We ran r2SCAN on Pu2Ce3O9 (I-4m2) and found that its unit cell volume (28 atoms) is 408.2 Å³.

We ran PBEsol on GaZn7Ba2 (P-4m2) and found that its unit cell volume (Z = 1) is 211.9 Å³.

We ran PBE+D3 on simple cubic Si and found that its unit cell volume (1 atom) is 15.91 Å³.

When ZnBaGe (P4/nmm) is calculated with r2SCAN, the unit cell volume (Z = 2) is 159.1 Å³.

When CaSnSe2 (R-3m) is calculated with r2SCAN+rVV10, the unit cell volume (hexagonal axes, Z = 3) is 321.5 Å³ and the volume per atom is 26.79 Å³.

When calcite-type GaBO3 (R-3c) is calculated with PET-OMAD-S (machine-learned potential), the unit cell volume (hexagonal axes) is 258.4 Å³ and the number of atoms in the cell is 30.

When MgHg3Te4 (P-4m2) is calculated with r2SCAN, the unit cell volume is 280.4 Å³ and the number of formula units Z is 1.

When ZrHfPb2O6 (P4/mmm) is calculated with PBE, the unit cell volume is 145.0 Å³ and the number of formula units Z is 1.

We ran r2SCAN+U+rVV10 on Ca3MnO2(OH)5 (P-1) and found that its unit cell volume is 347.5 Å³ and its number of atoms in the cell is 32.

We ran r2SCAN-L on V2CO (P4/mmm) (remark: not the ground state; doubtful) and found that its unit cell volume (4 atoms) is 37.52 Å³ and its volume per atom is 9.379 Å³.

We ran PBEsol on ZnHgS2 (Pmn21) and found that its unit cell volume is 185.5 Å³, its number of formula units Z is 2 and its volume per atom is 23.18 Å³.

We ran r2SCAN on NbGe (Pnma) and found that its unit cell volume (Z = 4) is 133.5 Å³.

We ran HSE06 on Ni3MgC (Pm-3m) and found that its unit cell volume (Z = 1) is 53.90 Å³.

When Cu2AgNi (R3m) is calculated with r2SCAN, the unit cell volume (hexagonal axes, Z = 3) is 152.9 Å³ and the volume per atom is 12.74 Å³.

When SiC (Pbam) is calculated with HSE06, the unit cell volume is 167.7 Å³ and the number of formula units Z is 8.

We ran HSE06 on ZnCu2SiTe3S (Cm) and found that its unit cell volume is 392.3 Å³ and its number of atoms in the cell is 16.

We ran r2SCAN on VCu (P21/m) and found that its unit cell volume is 502.0 Å³, its number of atoms in the cell is 40 and its volume per atom is 12.55 Å³.

We ran r2SCAN on SnCu2Sb (P-6m2) and found that its unit cell volume (Z = 1) is 76.07 Å³.

We ran PET-OMat-S (machine-learned potential) on AgPt2Nb (P4/mmm) and found that its unit cell volume (Z = 1) is 67.18 Å³.

We ran r2SCAN on WZnS4 (P2/c) and found that its unit cell volume is 258.4 Å³ and its number of formula units Z is 2.

When MgZrAg (P4/nmm) is calculated with r2SCAN, the unit cell volume is 122.1 Å³ and the number of formula units Z is 2.

When GaAg3Pt3 (P-6m2) is calculated with r2SCAN, the unit cell volume (14 atoms) is 236.6 Å³.

When As2Te2Se (R-3m) is calculated with r2SCAN+rVV10, the unit cell volume (hexagonal axes) is 401.1 Å³ and the number of atoms in the cell is 15.

We ran PBEsol on ScGaBN3 (P3m1) and found that its unit cell volume (6 atoms) is 62.67 Å³ and its volume per atom is 10.45 Å³.